Computed values

Formula & Space group & System & Theory & Defect formation enthalpy with the Fermi energy at midgap [eV] \\
\hline
strontium orthogermanate (Sr$_2$GeO$_4$) & P2$_1$/c, No. 14 & La-on-Sr substitution, 4e position (0.02, 0.0, 0.3), grown under conditions most conducive to this defect & r2SCAN with HSE06 band edges & -0.54 \\
Ca4Nb2O9 & P21/c & Li on Ca's site, site 4e at 0.38 0.02 0.07, in the growth that favours it most & r2SCAN with HSE06 band edges & 0.18 \\